Simulation summary

DFT (r2SCAN) gives Y2Zr3Rh4 [No. 14] an electronic density of states at the Fermi level N(E_F) of 0.54 per eV per atom.

DFT (PBEsol) gives CsNaSeF6 [No. 149] ((0001) in-plane biaxial strain of -1%) (remark: without LO-TO splitting) a top zone-centre optical mode of 520 cm^-1.

DFT (r2SCAN) predicts that BaPt2Sn2 [No. 129] has a Sn 5p electron count per atom (filled states) of 2.9 and a centroid of the occupied Sn 5p PDOS (E_F = 0) of -3.14 eV.

HSE06 + SOC predicts that free holes in LiNO3·3H2O [No. 63] (remark: The holes are so heavy that they may hop rather than move in bands, which the calculation assumes) has a peak thermoelectric power factor per relaxation time at room temperature of 5.5 ×10¹⁰ W/(m K² s), a peak thermoelectric power factor per relaxation time at 600 K of 4.3 ×10¹⁰ W/(m K² s) and a peak thermoelectric power factor per relaxation time at 900 K of 3.6 ×10¹⁰ W/(m K² s).